Computed values

1. MnMo₂S₄ (C2/m, #12): r2SCAN and HSE06 ε(0) 16
2. C₁₃H₁₁Br₂N₂Sb (Cm, #8), 4 GPa: PBEsol ε(0) 6
3. SrCaMgP₂ (Cmc2₁, #36): r2SCAN and r2SCAN+rVV10 ε(0) 15
4. scheelite-type HfGeO₄, (001)-plane biaxial strain: +2.4%: PBEsol ε(0) 19
5. Ca₂NCl (R-3m, #166): r2SCAN ε(0) 12
6. BaNbSbO₆ (P-31c, #163): r2SCAN ε(0) 14
7. Ca5Zr3F22 (P21212): r2SCAN ε(0) 11
8. Rb2NaMnF6 (I4/mmm): r2SCAN+U and HSE06 ε(0) 6
9. DyBi₂O₄Br (P4/mmm, #123): r2SCAN ε(0) 24
10. TiO₂(B) (C2/m, #12), +1% strain applied along the [010] axis: r2SCAN ε(0) 32 [measured: unstrained TiO2 (phase not stated): static permittivity 100 (typical value)]
11. ilmenite LiNbO₃: HSE06 ε(0) 24 [measured: LiNbO3 (R3c): static permittivity 28 (single crystal, along polar axis)]
12. Mg₃Nb₂O₈ (P2/c, #13): PBE0 ε(0) 20